DFT results

| Compound | Symmetry | Functional | Result |
|---|---|---|---|
| YNbO₄ | P2/c | PET-OMAD-S (machine-learned potential) | cell volume (Z = 2) 144.4 Å³ |
| SnS | P6₃/mmc | DFT (LDA) | conventional cell volume 91.86 Å³; number of atoms in the cell 4 |
| Zr₃RuCd₂ | P4/mmm | DFT-r2SCAN | unit-cell volume 121.2 Å³; number of atoms in the cell 6; volume per atom 20.20 Å³ |
| Cs3BiU2S9 | P-3m1 | r2SCAN+rVV10 | unit-cell volume 430.8 Å³; number of atoms in the cell 15 |
| Ag₂AlCl₆ | C2/c | r2SCAN+rVV10 | unit cell volume (36 atoms) 857.5 Å³; volume per atom 23.82 Å³ |
| YAlO₃ | P6₃cm | DFT-r2SCAN | unit-cell volume 350.1 Å³; number of formula units Z 6 |
| LaAu₂Si₂ | I4/mmm | CHGNet 0.3.0 (machine-learned potential) | unit-cell volume 198.5 Å³; number of formula units Z 2 |
| InB₅N₅P | P3m1 | r2SCAN+rVV10 | unit cell volume 126.3 Å³; number of formula units Z 1; volume per atom 10.53 Å³ |
| β-brass (CuZn) | - | vdW-DF3-opt2 | unit cell volume 25.38 Å³; number of atoms in the cell 2; volume per atom 12.69 Å³ |
| Ag2Al2Te3Se | C2 | DFT-r2SCAN | unit cell volume 466.1 Å³; number of formula units Z 2 |
| V₈Ni₇Rh | Imm2 | DFT-r2SCAN | unit cell volume (32 atoms) 384.2 Å³; volume per atom 12.01 Å³ |
| TaPt₆Sn | P4/mmm | SCAN+rVV10 | conventional cell volume (Z = 1) 123.9 Å³ |
| periclase (MgO) | - | r2SCAN-L | unit-cell volume (Z = 4) 73.79 Å³ |
| CuZnBeGaS4 | P2221 | r2SCAN+rVV10 | cell volume V 280.0 Å³; number of formula units Z 2 |
| In2Ga4TeS3Se2 | Cm | r2SCAN+rVV10+SOC | unit cell volume (24 atoms) 632.6 Å³ |
| D022 VAl3 | I4/mmm | DFT-HSE06 | volume of the unit cell (Z = 2) 114.9 Å³ |